Simulation summary

Formula  System  Method  Unpaired-spin count for q = +1  Unpaired-spin count for q = 0  Unpaired-spin count for q = -2
chalcopyrite CuBSe₂  point defect Seᵢ  r2SCAN with HSE06 band edges  1  0.00  0.00